Computed values

Formula, Space group, Method, Remark, Result
tetragonal copper iron selenide (CuFeSe2), P-42m, Boltzmann equation in r²SCAN, without scattering by spins, "κL,max/κL,min at 300 K (r2SCAN, BTE) 1.43; κ_lat along the lowest-conductivity axis (T = 300 K, BTE, r²SCAN) 4.41 W/m·K; average κL at 300 K (BTE, r2SCAN) 5.04 W/m·K"
orthorhombic yttrium chromite (YCrO3), Pnma, Boltzmann equation in r²SCAN, without scattering by spins, "κL,max/κL,min at 300 K (r2SCAN, BTE) 1.02; κ_lat along the lowest-conductivity axis (T = 300 K, BTE, r²SCAN) 9.56 W/m·K; average κL at 300 K (BTE, r2SCAN) 9.64 W/m·K; average lattice thermal conductivity at 300 K for a grain size of 20 nm (r2SCAN) 3.52 W/m·K"